Calculated properties

HgZnPt₂Hf₂ in P1̄, No. 2; DFT (r2SCAN) (remark: doubtful: the cell and its end members may not have kept one structure); enthalpy of mixing ΔH_mix from the Cmcm end members HfPtZn and HfPtHg: -11.80 meV atom⁻¹
CdCl2·H2O in Cmcm; hybrid DFT (HSE06); calculated smallest direct band-gap energy Eg,dir: 4.79 eV; calculated band gap in the presence of spin-orbit coupling: 4.51 eV
AgNb₂Ta₃ in P4/mmm, No. 123; MS0; density of electronic states g(E) within roughly 0.2 eV on either side of the Fermi level: 0.883 states/eV per atom
GaN, Cd at the Ga position; hybrid DFT (HSE06) (remark: further charges may be stable); (0/-) defect level above the top of the valence band: 0.57 eV; (0/-) defect level below the bottom of the conduction band: 2.63 eV; vs experiment: GaN (P63mc): defect level above the valence band 550 meV (for Cd, acceptor on Ga site, low concentration); GaN (wurtzite, P63mc): defect level above the valence band 0.55 eV (for Cd, acceptor, Ga site)
RhYSr₃O₆ in R3̄c, No. 167; DFT (r2SCAN); electric field gradient Vzz at Rh: 3.08 ×10²¹ V/m²; asymmetry parameter η of the Rh EFG tensor: 0.00; electric field gradient Vzz at O: 8.03 ×10²¹ V/m²; asymmetry parameter η of the O EFG tensor: 0.16; magnitude of the O quadrupole coupling constant: 4.97 MHz; highest O NQR frequency: 1.48 MHz
VMg₃O₄ in P2/c, No. 13; DFT (PBEsol) (remark: without LO-TO splitting); highest Γ-point phonon frequency: 577 1/cm
CuAu₃(100)/barium stannate (100) interface; r²SCAN+rVV10 (remark: this method failed a lab check: work of separation); work of separation: 1.61 J/m²
GaTl₂KF₆ in Fm3̄m, No. 225; DFT (r2SCAN); average Bader volume of K: 16.7 Å^3; average Bader volume of Tl: 29.4 Å^3; average Bader volume of Ga: 6.4 Å^3; average Bader volume of F: 14.5 Å^3